Computed values

crystal, space group, system, method, remark, result
orthorhombic Ca2RhO5 (010), "Pna2_1, orthorhombic", -, DFT (r2SCAN), -, surface formation energy 0.74 J/m^2
orthorhombic Ba4SeS3, "Cmmm, orthorhombic", "sulfur vacancy, site 4e at 0.25 0.25 0", r²SCAN+rVV10 with HSE06 band edges, further charges may be stable, photoluminescence linewidth at 300 K for recombination of a valence-band hole with the defect in charge state +1 0.44 eV
Co5Ni3Si4, Pm, "As substituting for Si (site 4 of 4), 1 in 8", DFT (r2SCAN), -, length of lattice vector a 4.917 angstrom; unit cell dimension b 3.671 angstrom; lattice parameter c 7.014 angstrom; average distance from the dopant site to its 10 nearest neighbors 2.420 angstrom; relative variation of the volume per atom 1.417 %
YNb3S6, P63/mcm, at 300 K, DFT (r2SCAN), -, median heat-carrier MFP 66 nm; median phonon group velocity (heat-carrying modes) 3.3 km s⁻¹; median τ of heat-carrying phonons 19 ps
"Si0.375Ge0.625/Si0.90625Sn0.09375 interface, pseudomorphic on Si0.75Ge0.25(001)", -, -, HSE06 + SOC, -, Ec(second layer) - Ec(first layer) -0.260 eV; Ev(first layer) - Ev(second layer) 0.264 eV; calculated band gap of the first layer 0.814 eV; calculated band gap of the second layer 0.818 eV
Fd-3m C(111) on R-3 MnTiO3(0001), -, -, r²SCAN+rVV10, -, d_min (film–substrate) 2.05 angstrom
rhombohedral Ba4NiO6, "R-3c, rhombohedral", -, r²SCAN+U, -, EFG tensor eigenvalue Vzz for Ni -0.40 ×10²¹ V/m²; EFG asymmetry parameter η at the Ni site 0.00; unsigned quadrupole coupling constant (QCC) of Ni 1.56 MHz; highest Ni NQR frequency 0.778 MHz; EFG tensor eigenvalue Vzz for O 13.1 ×10²¹ V/m²; EFG asymmetry parameter η at the O site 0.14
tetragonal Sc2OsTl, "P4/mmm, tetragonal", -, DFT (r2SCAN), -, scandium 3d density of states at the Fermi energy per eV per scandium atom 0.27; osmium 5d density of states at the Fermi energy per eV per osmium atom 0.18; thallium 6s density of states at the Fermi energy per eV per thallium atom 0.038; thallium 6p density of states at the Fermi energy per eV per thallium atom 0.34
triclinic RuMo2Se4, "P-1, triclinic", "molybdenum vacancy, site 2i at 0.26 0.46 0.59", r²SCAN with HSE06 band edges, further charges may be stable, unpaired-spin count for q = -1 1; unpaired-spin count for q = -2 0.00
rhombohedral Rb3CeAc3O8, "R-3m, rhombohedral", -, DFT (r2SCAN), -, electron density-of-states effective mass 33 m0; conduction band effective density of states Nc at 300 K 4.7e+21 cm⁻³; spacing of the two lowest CBs 0.23 eV; mh* 1.8 m0; hole DOS effective mass 3.6 m0; effective density of states in the valence band at 300 K 1.7e+20 cm⁻³
KNaSi2O5, P21/c, at 300 K, DFT (r2SCAN), -, frequency ω at which the normalized cumulative κL of 100 nm grains reaches 50% 75 cm-1; frequency ω at which the normalized cumulative κL of 100 nm grains reaches 90% 606 cm-1
orthorhombic CaZrO3, Pnma, -, DFT (r2SCAN), -, rms displacement u_rms of O along [100] at T = 298 K 0.083 angstrom; rms vibrational amplitude of O in the b direction at 298 K 0.089 angstrom; rms displacement of O along c at 298 K 0.083 angstrom
MnPt8, I4/mmm, -, DFT (r2SCAN), -, shear modulus 83.9 GPa; tensile modulus 226 GPa; Poisson's ratio σ 0.35; ρ 19.7 g/cc; bulk modulus B 251 GPa; universal anisotropy index A^U 0.43
trigonal TlScGeCl6, "P312, trigonal", -, r²SCAN+rVV10, -, EFG tensor eigenvalue Vzz for Ge 0.30 ×10²¹ V/m²; EFG asymmetry parameter η at the Ge site 0.00; unsigned quadrupole coupling constant (QCC) of Ge 1.43 MHz; highest Ge NQR frequency 0.238 MHz; EFG tensor eigenvalue Vzz for Cl -6.42 ×10²¹ V/m²; EFG asymmetry parameter η at the Cl site 0.38
trigonal Nb3SeI4Br3, "P3m1, trigonal", -, r²SCAN+rVV10 shifted to the HSE06 gap, -, n(0) 2.81; electronic dielectric constant 7.92; refractive index at a wavelength of 589 nm 3.20; Δn (long-wavelength limit) 0.422; refractive-index anisotropy at 589 nm 0.337; optical absorption edge at 1 μm⁻¹ (direct transitions only) 1.49 eV
rhombohedral Ac2MgVO6, "R-3, rhombohedral", -, r²SCAN+U, -, V–O nearest-neighbor distance 1.94 angstrom; Mg–O nearest-neighbor distance 2.05 angstrom; Ac–O nearest-neighbor distance 2.59 angstrom
monoclinic Na3Ca2AmO6, "C2/m, monoclinic", -, DFT (r2SCAN), -, mean Bader effective charge QB of Na 0.87 e; mean Bader effective charge QB of Ca 1.54 e; mean Bader effective charge QB of Am 2.33 e; mean Bader effective charge QB of O -1.33 e
TiNiIn5, P4/mmm, -, DFT (r2SCAN), -, unsigned quadrupole coupling constant (QCC) of Ni 1.06 MHz; highest Ni NQR frequency 0.528 MHz
tetragonal Y2CrAuC, "P4/mmm, tetragonal", -, DFT (r2SCAN), -, elastic constant C11 207 GPa; elastic constant C12 35.3 GPa; elastic constant C13 47.9 GPa; elastic constant C33 281 GPa; elastic constant C44 49.8 GPa; elastic constant C66 48.6 GPa
tetragonal RuIr2O6, "P4_2/mnm, tetragonal", -, DFT (r2SCAN), -, highest magnetic moment on any atom 0.55 μ_B; net magnetization 0.03 T; magnitude of the spin polarization at the Fermi level 3 %; min(E_non-FM) − EFM 11 meV per magnetic atom
InAlAs2(001) contacted by Re, -, -, DFT (r2SCAN), -, γ_int 1.48 J/m^2
stibivanite-2O (VSb2O5), -, at 600 K, r²SCAN+U, -, cubic anharmonicity of the forces at classical thermal amplitudes as a percentage of the harmonic term 22; four-phonon share of heat-carrying phonon scattering in per cent 24; 100 × κC/(κP + κC) 28
rhombohedral SrAl2O(BO3)2, "R-3c, rhombohedral", -, DFT (r2SCAN), without LO-TO splitting, highest-frequency Γ mode without LO–TO splitting 1288 cm-1
triclinic C8H8Cl3N3O4S2, "P-1, triclinic", -, r²SCAN+rVV10, -, H–N nearest-neighbor distance 1.02 angstrom; C–H nearest-neighbor distance 1.08 angstrom; C–N nearest-neighbor distance 1.35 angstrom; first-neighbor distance r(C–C) 1.38 angstrom; O–S nearest-neighbor distance 1.43 angstrom; C–Cl nearest-neighbor distance 1.72 angstrom